Computed values

We ran r2SCAN+rVV10 on SnGa$_{2}$Se$_{4}$ [Cccm] and found that its unit cell volume is 710.1 Å³ and its number of formula units Z is 4. When SnInLa$_{2}$ [P4/mmm] is calculated with SCAN+rVV10, the unit cell volume is 119.3 Å³ and the number of atoms in the cell is 4. When rutile nickel fluoride [P4$_{2}$/mnm] is calculated with PBE+U, the unit cell volume (6 atoms) is 70.86 Å³. When fluorite cadmium fluoride [Fm$\bar{3}$m] is calculated with DFT-r2SCAN, the unit cell volume (Z = 4) is 156.5 Å³. We ran DFT-PBEsol on zinc blende tin antimonide and found that its unit cell volume (Z = 4) is 307.0 Å³ and its volume per atom is 38.38 Å³. We ran DFT-r2SCAN on Pd$_{5}$Fe$_{3}$ [Cmmm] and found that its unit cell volume (16 atoms) is 225.1 Å³. When NiCu2GeP4 [P21] is calculated with r2SCAN+rVV10, the unit cell volume (Z = 10) is 1240 Å³ and the volume per atom is 15.50 Å³. We ran r2SCAN+rVV10 on Rb$_{2}$CuO$_{2}$Cl$_{4}$ [I4/mmm] and found that its unit cell volume (18 atoms) is 461.0 Å³ and its volume per atom is 25.61 Å³. When TaCu$_{2}$LiSeS$_{3}$ [Cm] is calculated with DFT-PBEsol, the unit cell volume (16 atoms) is 362.9 Å³. When niobium monoxide [P4/nmm] is calculated with LAK, the unit cell volume (4 atoms) is 49.33 Å³. When Y$_{3}$P$_{2}$S [Immm] is calculated with DFT-r2SCAN, the unit cell volume is 267.8 Å³, the number of atoms in the cell is 12 and the volume per atom is 22.32 Å³. We ran MACE-MPA-0 (machine-learned potential) on ordered In$_{0.5}$Ga$_{0.5}$AlSe$_{3}$ [Pm] and found that its unit cell volume is 276.8 Å³ and its number of atoms in the cell is 10.